wurtzite GeSi in No. 186 by PW91 => unit cell volume 89.30 Å³, number of formula units Z 2
cubic perovskite barium zirconate by LDA+U => unit cell volume 71.66 Å³, number of formula units Z 1
hexagonal B₄Co₁₁Er₃ in No. 191 by PBE => unit cell volume (18 atoms) 210.4 Å³, volume per atom 11.69 Å³
LaFeRhGe2 in I-4m2 by r2SCAN => unit cell volume (10 atoms) 185.9 Å³
monoclinic gallium telluride in No. 12 by PBE+D3(BJ) => unit cell volume 708.4 Å³, number of atoms in the cell 24
rhombohedral Al₂MgN₄Zr in No. 160 by r2SCAN => unit cell volume (hexagonal axes, 48 atoms) 529.9 Å³
orthorhombic ordered Cd₀.₇₅Mg₀.₂₅Te in No. 65 by PBEsol => unit cell volume (16 atoms) 429.5 Å³
rhombohedral zirconium oxysulfide (ZrOS) in No. 166 by HSE06 => unit cell volume (hexagonal axes, 18 atoms) 330.8 Å³
monoclinic Hg₅SeTe₄ in No. 8 by r2SCAN => unit cell volume 686.0 Å³, number of formula units Z 2
tetragonal ordered CsNaS₀.₅Te₀.₅ in No. 99 by PET-OMat-S (machine-learned potential) => unit cell volume 217.6 Å³, number of atoms in the cell 6, volume per atom 36.26 Å³
tetragonal H₄NaV in No. 99 by r2SCAN => unit cell volume (12 atoms) 100.7 Å³, volume per atom 8.390 Å³
orthorhombic Cr₂NbO₁₄SbY₄ in No. 17 by r2SCAN+U => unit cell volume 530.2 Å³, number of formula units Z 2